1. Ti2Si5C7 (R3m): GGA-PBEsol electron effective mass 0.52 m0
2. Na₃La₂PuSe₆ (sodium lanthanum plutonium selenide) (No. 12): r²SCAN+rVV10 electron effective mass 20.00 m0
3. C12H11Br2NO4 (P-1): r²SCAN+rVV10 electron effective mass 8.40 m0
4. MnRhVSe₄ (manganese rhodium vanadium selenide) (No. 1): r²SCAN electron effective mass 0.68 m0
5. HgCd₃Zn₄Te₈ (mercury cadmium zinc telluride) (No. 160): r²SCAN electron effective mass 0.08 m0
6. C₃H₇NO₂ (No. 2), at 2 GPa: rVV10 (remark: doubtful: two programs disagree under rVV10) electron effective mass 3.28 m0
7. schafarzikite-type MnSb₂O₄: r²SCAN+U electron effective mass 1.20 m0
8. ZrW₂Se₈ (zirconium tungsten selenide) (No. 164): r²SCAN+D3(BJ) (remark: doubtful) electron effective mass 0.71 m0